Yb₂PdPtSb₂ (space group #31), superlattice, 2/2 stacking | r2SCAN meta-GGA | average bond length from Pd to its 8 closest atoms: 2.846 Å